Calculated properties

crystal; space group; method; result
CaCe3V4O16; P-4m2, no. 115; r²SCAN+U; "hull distance 0.0 meV atom⁻¹; density of states at the Fermi energy 0.56 per eV per atom; bare Sommerfeld coefficient 31.4 mJ/(mol K²); D_calc 4.47 g/cm^3"
Ni2ZrSi; P6_3/mmc, no. 194; r2SCAN; "hull distance 44 meV atom⁻¹; E_coh per atom 5.68 eV/atom; density of states at the Fermi energy 0.63 per eV per atom; bare Sommerfeld coefficient 5.96 mJ/(mol K²); D_calc 7.16 g/cm^3"